Computed values

Task: estimate the DFT-r2SCAN result for Ti2RuAl (Fm-3m) (remark: the magnetic order is undecided).
Answer: net moment 0.06 μB/atom

Task: estimate the DFT (LDA) result for GaBAsSb (R3m) (+1.6% biaxial strain in the (0001) plane).
Answer: volume 20.3 Å³/atom